DFT results

CoNiGeSi [Pm] (-1% biaxial strain in the (001) plane) was studied in r2SCAN meta-GGA, where its longest Si–X distance (X = first-shell neighbor) equals 2.354 Å and its strain component in the direction normal to (001) equals 0.978 %.
orthorhombic Si2CN4 [Aea2, no. 41] (+1% (001) biaxial strain) was studied in r2SCAN meta-GGA, where its longest Si–X distance (X = first-shell neighbor) equals 1.739 Å and its strain component in the direction normal to (001) equals -0.455 %.